Crystal; Space group; Functional; Result
Ag2ZnF6; P2_1/c; r²SCAN; "electron mass (along b) 5.8 m_e; electron mass (at 18° from [10−1]) 25 m_e"
C22H12Se4; P-1; vdW-DF2; formation energy -0.04 eV/atom
Ag6ZnIn2; P4_2/mnm; r²SCAN; resistivity times mean free path along worst axis 10.7 ×10⁻¹⁶ Ω m²
SnSTe; P2/m; r²SCAN+rVV10; volume 28.0 Å³/atom